Computed values

| Crystal | Symmetry | Functional | Remark | Result |
|---|---|---|---|---|
| HfS2 | R-3m | r2SCAN+SOC | The undoped crystal's own electrons and holes change the coefficient by 10 μV/K or more up to 10¹⁸ per cm³ at 900 K, and the second set's often at heavier doping and lower temperature too. Those values hang on the gap, and on giving electrons and holes the same relaxation time. r2SCAN usually makes a gap too narrow. HSE06 gives these bands a gap of 1.80 eV | thermopower S (undoped, a direction, 600 K) -745 uV/K; thermopower S (undoped, a direction, 900 K) -450 uV/K; Seebeck coefficient Sc of the undoped material at 600 K 850 uV/K; Seebeck coefficient Sc of the undoped material at 900 K 638 uV/K |
| MoN2 | P63/mmc | r2SCAN+SOC | The undoped crystal's own electrons and holes change the coefficient by 10 μV/K or more up to 10¹⁸ per cm³ at 900 K, and the second set's often at heavier doping and lower temperature too. Those values hang on the gap, and on giving electrons and holes the same relaxation time. r2SCAN usually makes a gap too narrow. HSE06 gives these bands a gap of 1.50 eV | thermopower S (undoped, a direction, 600 K) 461 uV/K; thermopower S (undoped, a direction, 900 K) 237 uV/K; Seebeck coefficient Sc of the undoped material at 600 K 278 uV/K; Seebeck coefficient Sc of the undoped material at 900 K 221 uV/K |
| Ba2Ag2SbP | P-6m2 | r2SCAN+SOC | The undoped crystal's own electrons and holes change the coefficient by 10 μV/K or more up to 10¹⁸ per cm³ at 300 K, up to 10¹⁹ at 600 K and up to 10²⁰ at 900 K, and the second set's often at heavier doping and lower temperature too. Those values hang on the gap, and on giving electrons and holes the same relaxation time. r2SCAN usually makes a gap too narrow. HSE06 gives these bands a gap of 0.38 eV | 300 K thermoelectric power (TEP) without doping 46 uV/K; 600 K thermoelectric power (TEP) without doping 7 uV/K; 900 K thermoelectric power (TEP) without doping 8 uV/K |
| SrErCuS3 | Cmcm, no. 63 | r2SCAN+SOC | - | 900 K thermoelectric power (TEP) without doping -426 uV/K |
| Na2AuAs | Cmcm, no. 63 | r2SCAN+SOC | The undoped crystal's own electrons and holes change the coefficient by 10 μV/K or more up to 10¹⁹ per cm³ at 600 K and up to 10¹⁹ at 900 K, and the second set's often at heavier doping and lower temperature too. Those values, of which some even have their sign reversed, hang on the gap, and on giving electrons and holes the same relaxation time. r2SCAN usually makes a gap too narrow. HSE06 gives these bands a gap of 0.69 eV | thermopower S (undoped, a direction, 300 K) -641 uV/K; thermopower S (undoped, a direction, 600 K) -352 uV/K; thermopower S (undoped, a direction, 900 K) -247 uV/K; b-axis Seebeck coefficient αb (undoped, T = 300 K) -223 uV/K; b-axis Seebeck coefficient αb (undoped, T = 600 K) -163 uV/K; b-axis Seebeck coefficient αb (undoped, T = 900 K) -138 uV/K |
| AgHg2AlTe4 | I-42m, no. 121 | r2SCAN+SOC | The undoped crystal's own electrons and holes change the coefficient by 10 μV/K or more up to 10¹⁸ per cm³ at 600 K and up to 10¹⁹ at 900 K, and the second set's often at heavier doping and lower temperature too. Those values, of which some even have their sign reversed, hang on the gap, and on giving electrons and holes the same relaxation time. r2SCAN usually makes a gap too narrow. HSE06 gives these bands a gap of 0.74 eV | 300 K thermoelectric power (TEP) without doping -474 uV/K; 600 K thermoelectric power (TEP) without doping -228 uV/K; 900 K thermoelectric power (TEP) without doping -161 uV/K |
| ZnSnSbP | Cc, no. 9 | HSE06+SOC | - | 600 K thermoelectric power (TEP) without doping -242 uV/K; 900 K thermoelectric power (TEP) without doping -175 uV/K |
| SrAg2GeSe2S2 | C2, no. 5 | r2SCAN+SOC | The undoped crystal's own electrons and holes change the coefficient by 10 μV/K or more up to 10¹⁸ per cm³ at 900 K, and the second set's often at heavier doping and lower temperature too. Those values hang on the gap, and on giving electrons and holes the same relaxation time. r2SCAN usually makes a gap too narrow. HSE06 gives these bands a gap of 1.09 eV | 300 K thermoelectric power (TEP) without doping -231 uV/K; 600 K thermoelectric power (TEP) without doping -98 uV/K; 900 K thermoelectric power (TEP) without doping -53 uV/K |
| chalcopyrite zinc tin arsenide | - | r2SCAN+SOC | The undoped crystal's own electrons and holes change the coefficient by 10 μV/K or more up to 10¹⁸ per cm³ at 600 K and up to 10¹⁹ at 900 K, and the second set's often at heavier doping and lower temperature too. Those values, of which some even have their sign reversed, hang on the gap, and on giving electrons and holes the same relaxation time. r2SCAN usually makes a gap too narrow. HSE06 gives these bands a gap of 0.71 eV | thermopower S (undoped, a direction, 300 K) -393 uV/K; thermopower S (undoped, a direction, 600 K) -190 uV/K; thermopower S (undoped, a direction, 900 K) -132 uV/K; Seebeck coefficient Sc of the undoped material at 300 K -389 uV/K; Seebeck coefficient Sc of the undoped material at 600 K -186 uV/K; Seebeck coefficient Sc of the undoped material at 900 K -128 uV/K |
| Mo3Se4S2 | P3m1, no. 156 | HSE06+SOC | - | thermopower S (undoped, a direction, 600 K) -261 uV/K; thermopower S (undoped, a direction, 900 K) -173 uV/K; Seebeck coefficient Sc of the undoped material at 600 K 862 uV/K; Seebeck coefficient Sc of the undoped material at 900 K 695 uV/K |
| CaMgIn4S8 | R3m, no. 160 | r2SCAN+SOC | The undoped crystal's own electrons and holes change the coefficient by 10 μV/K or more up to 10¹⁸ per cm³ at 900 K, and the second set's often at heavier doping and lower temperature too. Those values hang on the gap, and on giving electrons and holes the same relaxation time. r2SCAN usually makes a gap too narrow. HSE06 gives these bands a gap of 1.52 eV | 600 K thermoelectric power (TEP) without doping -828 uV/K; 900 K thermoelectric power (TEP) without doping -546 uV/K |
| Cu2ZnGeSe2S2 | Pmn21, no. 31 | r2SCAN+SOC | The undoped crystal's own electrons and holes change the coefficient by 10 μV/K or more up to 10¹⁸ per cm³ at 600 K and up to 10¹⁹ at 900 K, and the second set's often at heavier doping and lower temperature too. Those values, of which some even have their sign reversed, hang on the gap, and on giving electrons and holes the same relaxation time. r2SCAN usually makes a gap too narrow. HSE06 gives these bands a gap of 1.45 eV | thermopower S (undoped, a direction, 600 K) -248 uV/K; thermopower S (undoped, a direction, 900 K) -210 uV/K; b-axis Seebeck coefficient αb (undoped, T = 600 K) -442 uV/K; b-axis Seebeck coefficient αb (undoped, T = 900 K) -280 uV/K; Seebeck coefficient Sc of the undoped material at 600 K -462 uV/K; Seebeck coefficient Sc of the undoped material at 900 K -294 uV/K |
| AuInSnS3 | Cmcm, no. 63 | HSE06+SOC | - | b-axis Seebeck coefficient αb (undoped, T = 600 K) 463 uV/K; b-axis Seebeck coefficient αb (undoped, T = 900 K) 278 uV/K; Seebeck coefficient Sc of the undoped material at 900 K -169 uV/K |
| Cs2PdI2Br4 | I4/mmm, no. 139 | HSE06+SOC | - | thermopower S (undoped, a direction, 600 K) 227 uV/K; thermopower S (undoped, a direction, 900 K) 191 uV/K; Seebeck coefficient Sc of the undoped material at 600 K -852 uV/K; Seebeck coefficient Sc of the undoped material at 900 K -614 uV/K |
| AgZnInSe3 | Cm | r2SCAN+SOC | The undoped crystal's own electrons and holes change the coefficient by 10 μV/K or more up to 10¹⁹ per cm³ at 600 K and up to 10¹⁹ at 900 K, and the second set's often at heavier doping and lower temperature too. Those values, of which some even have their sign reversed, hang on the gap, and on giving electrons and holes the same relaxation time. r2SCAN usually makes a gap too narrow. HSE06 gives these bands a gap of 0.93 eV | 300 K thermoelectric power (TEP) without doping -447 uV/K; 600 K thermoelectric power (TEP) without doping -215 uV/K; 900 K thermoelectric power (TEP) without doping -146 uV/K |
| Ag2Bi2O2SeS | P4mm, no. 99 | r2SCAN+SOC | The undoped crystal's own electrons and holes change the coefficient by 10 μV/K or more up to 10¹⁸ per cm³ at 600 K and up to 10¹⁹ at 900 K, and the second set's often at heavier doping and lower temperature too. Those values, of which some even have their sign reversed, hang on the gap, and on giving electrons and holes the same relaxation time. r2SCAN usually makes a gap too narrow. HSE06 gives these bands a gap of 0.92 eV | thermopower S (undoped, a direction, 300 K) -286 uV/K; thermopower S (undoped, a direction, 600 K) -183 uV/K; thermopower S (undoped, a direction, 900 K) -156 uV/K; Seebeck coefficient Sc of the undoped material at 300 K -373 uV/K; Seebeck coefficient Sc of the undoped material at 600 K -222 uV/K; Seebeck coefficient Sc of the undoped material at 900 K -146 uV/K |
| CuPt-type InGaAs2 | - | HSE06+SOC | - | 300 K thermoelectric power (TEP) without doping -468 uV/K; 600 K thermoelectric power (TEP) without doping -256 uV/K; 900 K thermoelectric power (TEP) without doping -172 uV/K |
| Co2PdNb4Se12 | C2/m, no. 12 | r2SCAN+SOC | The undoped crystal's own electrons and holes change the coefficient by 10 μV/K or more up to 10²⁰ per cm³ at 300 K, up to 10²¹ at 600 K and up to 10²¹ at 900 K, and the second set's often at heavier doping and lower temperature too. Those values, of which some even have their sign reversed, hang on the overlap, and on giving electrons and holes the same relaxation time. r2SCAN can close a real gap | intrinsic thermopower along the most conductive direction at 600 K -23 uV/K |
| BiAsSe3 | P21/m, no. 11 | HSE06+SOC | - | intrinsic thermopower along the most conductive direction at 300 K -171 uV/K; Seebeck coefficient α without doping (second most conductive axis, T = 300 K) 226 uV/K; Seebeck coefficient α without doping (second most conductive axis, T = 600 K) 209 uV/K; Seebeck coefficient α without doping (second most conductive axis, T = 900 K) 142 uV/K |
| gallium germanium telluride | R-3m, no. 166 | HSE06+SOC | - | 600 K thermoelectric power (TEP) without doping -94 uV/K; 900 K thermoelectric power (TEP) without doping -107 uV/K |
| Sr2ZnAsP | Cmc21 | r2SCAN+SOC | - | thermopower S (undoped, a direction, 600 K) -158 uV/K; thermopower S (undoped, a direction, 900 K) -213 uV/K; b-axis Seebeck coefficient αb (undoped, T = 600 K) -97 uV/K; b-axis Seebeck coefficient αb (undoped, T = 900 K) 128 uV/K; Seebeck coefficient Sc of the undoped material at 600 K -666 uV/K; Seebeck coefficient Sc of the undoped material at 900 K -402 uV/K |
| In5As3S3 | Pmm2, no. 25 | r2SCAN+SOC | The undoped crystal's own electrons and holes change the coefficient by 10 μV/K or more up to 10¹⁸ per cm³ at 900 K, and the second set's often at heavier doping and lower temperature too. Those values hang on the gap, and on giving electrons and holes the same relaxation time. r2SCAN usually makes a gap too narrow. HSE06 gives these bands a gap of 0.98 eV | 600 K thermoelectric power (TEP) without doping -236 uV/K; 900 K thermoelectric power (TEP) without doping -195 uV/K |
| AgNbTeO6 | P-31c, no. 163 | r2SCAN+SOC | The undoped crystal's own electrons and holes change the coefficient by 10 μV/K or more up to 10¹⁸ per cm³ at 600 K and up to 10¹⁹ at 900 K, and the second set's often at heavier doping and lower temperature too. Those values, of which some even have their sign reversed, hang on the gap, and on giving electrons and holes the same relaxation time. r2SCAN usually makes a gap too narrow. HSE06 gives these bands a gap of 1.99 eV | 600 K thermoelectric power (TEP) without doping -495 uV/K; 900 K thermoelectric power (TEP) without doping -385 uV/K |
| GeSb2Se4 | R-3m | HSE06+SOC | - | thermopower S (undoped, a direction, 300 K) -83 uV/K; thermopower S (undoped, a direction, 600 K) -33 uV/K; thermopower S (undoped, a direction, 900 K) -17 uV/K; Seebeck coefficient Sc of the undoped material at 300 K 118 uV/K; Seebeck coefficient Sc of the undoped material at 600 K 153 uV/K; Seebeck coefficient Sc of the undoped material at 900 K 200 uV/K |
| iridium pernitride | P21/c, no. 14 | HSE06+SOC | - | 600 K thermoelectric power (TEP) without doping 518 uV/K; 900 K thermoelectric power (TEP) without doping 373 uV/K |
| HoIrSi3 | I4mm, no. 107 | r2SCAN+SOC | The undoped crystal's own electrons and holes change the coefficient by 10 μV/K or more up to 10²¹ per cm³ at 300 K, up to 10²¹ at 600 K and up to 10²¹ at 900 K, and the second set's often at heavier doping and lower temperature too. Those values hang on the overlap, and on giving electrons and holes the same relaxation time. In the DFT code and without spin-orbit coupling, HSE06 gives these bands no gap | thermopower S (undoped, a direction, 300 K) 1 uV/K; thermopower S (undoped, a direction, 600 K) 1 uV/K; thermopower S (undoped, a direction, 900 K) 1 uV/K; Seebeck coefficient Sc of the undoped material at 300 K 4 uV/K; Seebeck coefficient Sc of the undoped material at 600 K 7 uV/K; Seebeck coefficient Sc of the undoped material at 900 K 11 uV/K |
| 1T-platinum disulfide | - | HSE06+SOC | - | 600 K thermoelectric power (TEP) without doping -419 uV/K; 900 K thermoelectric power (TEP) without doping -270 uV/K |
| ZnIn2SnSb4 | I-42m | r2SCAN+SOC | The undoped crystal's own electrons and holes change the coefficient by 10 μV/K or more up to 10¹⁹ per cm³ at 300 K, up to 10¹⁹ at 600 K and up to 10²⁰ at 900 K, and the second set's often at heavier doping and lower temperature too. Those values, of which some even have their sign reversed, hang on the gap, and on giving electrons and holes the same relaxation time. r2SCAN usually makes a gap too narrow. HSE06 gives these bands a gap of 0.22 eV | 300 K thermoelectric power (TEP) without doping -84 uV/K; 600 K thermoelectric power (TEP) without doping -98 uV/K; 900 K thermoelectric power (TEP) without doping -89 uV/K |
| NaCuTiS3 | Pnma, no. 62 | HSE06+SOC | - | thermopower S (undoped, a direction, 600 K) -722 uV/K; b-axis Seebeck coefficient αb (undoped, T = 600 K) 122 uV/K; b-axis Seebeck coefficient αb (undoped, T = 900 K) 69 uV/K; Seebeck coefficient Sc of the undoped material at 600 K 719 uV/K; Seebeck coefficient Sc of the undoped material at 900 K 522 uV/K |
| silver indium sulfide | R-3m, no. 166 | r2SCAN+SOC | The undoped crystal's own electrons and holes change the coefficient by 10 μV/K or more up to 10¹⁹ per cm³ at 600 K and up to 10²⁰ at 900 K, and the second set's often at heavier doping and lower temperature too. Those values, of which some even have their sign reversed, hang on the gap, and on giving electrons and holes the same relaxation time. r2SCAN usually makes a gap too narrow. HSE06 gives these bands a gap of 0.90 eV | 300 K thermoelectric power (TEP) without doping -42 uV/K; 600 K thermoelectric power (TEP) without doping -17 uV/K; 900 K thermoelectric power (TEP) without doping -8 uV/K |
| NaSmSe2 | R-3m, no. 166 | r2SCAN+SOC | - | 900 K thermoelectric power (TEP) without doping -488 uV/K |
| Mg2Sn2AsP3 | C2, no. 5 | r2SCAN+SOC | - | 900 K thermoelectric power (TEP) without doping -391 uV/K |